Calculations on orthorhombic Ge3 Ni1 Sr2 (Fmmm) with r2SCAN meta-GGA yield a minimum Ni–Ge interatomic distance of 2.30 angstrom and a minimum Sr–Ge interatomic distance of 3.32 angstrom.
With r²SCAN+rVV10, we obtain for face-centered cubic Au(111) on hexagonal TiB2(0001), lattice match 4 a work of interfacial separation of 4.90 J/m2, a shortest distance across the interface of 2.75 angstrom and a contact potential of 0.185 eV.
With r2SCAN meta-GGA, we obtain for monoclinic C1 P2 Sc6 Se3 (C2/m) a Bader volume averaged over Sc sites of 10.7 Å³, a Bader volume averaged over C sites of 20.1 Å³, a Bader volume averaged over P sites of 26.8 Å³ and a Bader volume averaged over Se sites of 28.4 Å³.
With r2SCAN meta-GGA, we obtain for Li4AmSb2 (R-3m) a free-carrier plasma frequency of 1.26 eV, a Fermi-surface rms average of vF of 3.44 ×10⁵ m/s, an interconnect figure of merit ρλ of 111 ×10⁻¹⁶ Ω m², a minimum plasma frequency of 1.09 eV, a maximum Drude plasma frequency of 1.33 eV and a ρ0λ along the best axis of 95.6 ×10⁻¹⁶ Ω m².
With HSE06 hybrid DFT, we obtain for rhombohedral Nb1 O6 Ta1 V2 (R3) a high-frequency dielectric constant of 7.67, a refraction index of 2.77, a n_max − n_min of 0.090, a reflectance in the transparent region below the gap of 0.220 and an optical polarizability of 18.6 Å³ per formula unit.
Calculations on monoclinic Ac1 Ga1 O5 Zr1 (C2/c) with r²SCAN shifted to the HSE06 gap yield a refractive index at 589 nm in a direction 14° from the a axis of 1.94, a RI at 589 nm (35° from the c axis) of 1.97 and a n (E ∥ b, λ = 589 nm) of 1.98.
With r2SCAN meta-GGA, we obtain for orthorhombic Ag1 O13 Sb5 (Cmcm) a silver 4d occupation number per atom of 9.9, a mean energy of the filled silver 4d states measured from the valence band edge of -0.51 eV, an antimony 5s occupation number per atom of 0.7, a mean energy of the filled antimony 5s states measured from the valence band edge of -9.13 eV, an antimony 5p occupation number per atom of 1.1 and a mean energy of the filled antimony 5p states measured from the valence band edge of -5.62 eV.
Calculations on Fe(110) on MgO(001) (rock salt structure) with r²SCAN+rVV10 yield an interfacial distance of 2.49 angstrom.
With r2SCAN meta-GGA, we obtain for tetragonal Ca1 Pt2 Sc1 (P4/mmm) a bulk modulus B of 101 GPa.
Calculations on the O 1s core level of forsterite (Mg2SiO4) with HSE06 hybrid DFT yield a VBM-referenced binding energy (BE) of 527.29 eV.
With r²SCAN+U, we obtain for trigonal Ba1 Co1 Np1 O6 (P312) an absolute value of the nuclear quadrupole coupling constant of oxygen of 3.36 MHz and a highest pure quadrupole resonance frequency of oxygen of 0.917 MHz.
Calculations on monoclinic Cu1 Na3 S6 Ti2 (C2/m) with HSE06 hybrid DFT yield a computed energy band gap of 1.1 eV.
With r²SCAN with spin–orbit coupling, we obtain for electrons in Mo3Se4S2 (P3m1) (remark: The undoped crystal's own electrons and holes change the coefficient by 10 μV/K or more up to 10¹⁸ per cm³ at 600 K and up to 10¹⁹ at 900 K, and the second set's often at heavier doping and lower temperature too. Those values hang on the gap, and on giving electrons and holes the same relaxation time. r2SCAN usually makes a gap too narrow. HSE06 gives these bands a gap of 0.83 eV) a S at carrier concentration 1e+18 cm⁻³ and T = 900 K of -133 μV/K, a S at carrier concentration 1e+19 cm⁻³ and T = 900 K of -285 μV/K, a S at carrier concentration 1e+20 cm⁻³ and T = 900 K of -197 μV/K and a S at carrier concentration 1e+21 cm⁻³ and T = 900 K of -43 μV/K.
With r²SCAN+U, we obtain for monoclinic Ag2 Fe1 O6 Sb1 (P21/c) an elastic constant C46 of -4.3 GPa.
Calculations on Pnnm CrB4(101) on Fm-3m CaO(100) with r²SCAN+rVV10 yield a shortest distance across the interface of 1.43 angstrom and an interface dipole (ID) of 2.69 eV.
With DFT (PBEsol), we obtain for tetragonal Sr3 Zn1 (P4/mmm) a ΔHf of -0.1 eV per atom.
With PET-OMat-S (machine-learned potential), we obtain for tetragonal Ir1 Nb6 Pd1 (I4/mmm) a lowest ω_opt(Γ) (< 0 if imaginary) of -29.59 1/cm.
Calculations on orthorhombic Ag1 Se2 Sr1 Te1 Y1 (Cmcm) with r²SCAN+rVV10 yield an electric field gradient Vzz at Y of 3.50 ×10²¹ V/m², an asymmetry parameter η of the Y EFG tensor of 0.20, an electric field gradient Vzz at Te of 10.2 ×10²¹ V/m², an asymmetry parameter η of the Te EFG tensor of 0.88, an electric field gradient Vzz at Se of 10.5 ×10²¹ V/m² and an asymmetry parameter η of the Se EFG tensor of 0.32.
Calculations on zhangpeishanite (BaClF) (calculated at 300 K) with r2SCAN meta-GGA yield a median mean free path (MFP) of heat-conducting phonons of 14 nm, a median vg (heat carriers) of 1.9 km s⁻¹ and a median lifetime of the phonons responsible for heat conduction of 7.3 ps.
Calculations on Sb on Rh's site in Sr2RhSbO6 (P21/c) (in the growth that favours it most) with r²SCAN with HSE06 band edges (remark: further charges may be stable) yield a defect formation energy E^f for a mid-gap Fermi level of 0.22 eV.
With HSE06 hybrid DFT, we obtain for monoclinic Co2 Np1 Rb2 S4 (C2/m) a computed single-spin-channel band gap of 3.18 eV.
With r2SCAN meta-GGA, we obtain for orthorhombic Ba2 Cu1 Li7 N4 (Imm2) a mean Bader charge on lithium atoms of 0.85 e, a mean Bader charge on barium atoms of 1.25 e, a mean Bader charge on copper atoms of 0.15 e and a mean Bader charge on nitrogen atoms of -2.14 e.
With r²SCAN with spin–orbit coupling, we obtain for positive charge carriers (holes) in tetragonal Be1 Hg1 Se2 (I-42d) a (S²σ/τ)_max at T = 300 K of 7.7 ×10¹⁰ W/(m K² s), a (S²σ/τ)_max at T = 600 K of 25 ×10¹⁰ W/(m K² s) and a (S²σ/τ)_max at T = 900 K of 43 ×10¹⁰ W/(m K² s).
Calculations on a (010) slab of orthorhombic Mg5 S1 Se4 (Immm) (film thickness 10.8 Å) with HSE06 hybrid DFT yield a CBM depth below vacuum of 2.9 eV.
Calculations on trigonal Na1 O6 Ta1 Te1 (P-31c) with r2SCAN meta-GGA yield a mean Bader charge on sodium atoms of 0.91 e, a mean Bader charge on tantalum atoms of 3.02 e, a mean Bader charge on tellurium atoms of 3.44 e and a mean Bader charge on oxygen atoms of -1.23 e.
With r²SCAN+rVV10, we obtain for rhombohedral Mo2 N4 P1 (R-3m) (remark: the magnetic order is undecided) a maximum on-site magnetic moment of 0.61 Bohr magnetons, a magnetic polarization J of 0.00 T, an unsigned degree of spin polarisation at EF of 0.00 % and an energetic preference for ferromagnetism over the lowest-lying alternative ordering of -2.8 meV per magnetic atom.
Calculations on rhombohedral Ca1 O2 Sr1 (R-3m) (calculated at 300 K) with r2SCAN meta-GGA yield a size of cubic forces relative to harmonic forces in per cent for classical thermal motion of 15, a % of heat-carrying phonon scattering from 4ph processes of 7 and a tunnelling contribution as a percentage of thermal conductivity of 2.
With r²SCAN shifted to the HSE06 gap, we obtain for monoclinic Li2 Mg1 Np1 S4 (P2/m) a computed excess of the optical onset over the energy gap of 0.18 eV, a direct optical absorption onset E_onset at 10 μm⁻¹ of 2.79 eV, a direct absorption coefficient at 589 nm of 0.00 per μm and an ideal PCE at 0.5 μm absorber thickness (direct transitions only) of 8.7 %.
Calculations on a vacancy on the Mg sublattice (V_Mg) in tetragonal Mg1 Te2 Zn1 (P-4m2) with HSE06 hybrid DFT yield a (2+/0) defect level above the top of the valence band of 0.40 eV, a (2+/0) defect level below the bottom of the conduction band of 2.15 eV, an acceptor ionization energy (0/−) of 0.77 eV, a (0/−) defect level below the bottom of the conduction band of 1.78 eV, a (−/2−) defect level above the top of the valence band of 0.95 eV and a (−/2−) defect level below the bottom of the conduction band of 1.60 eV.
With r2SCAN meta-GGA, we obtain for ScMg2Bi (P4/mmm) a ΔHf of -0.3 eV per atom.
With r2SCAN meta-GGA, we obtain for cubic Ca1 In2 La1 (Fm-3m) a shear modulus of 22.5 GPa, a Young's modulus (Y) of 58.0 GPa, a Poisson coefficient of 0.29, a mass density of 5.70 g/cc, a hydrostatic bulk modulus of 45.2 GPa and a Ranganathan–Ostoja-Starzewski anisotropy index of 3.0.
With r2SCAN meta-GGA, we obtain for hexagonal Mn1 Zn5 (P-62m) (remark: the magnetic order is undecided) a total magnetic moment per atom of 0.6 Bohr magnetons per atom.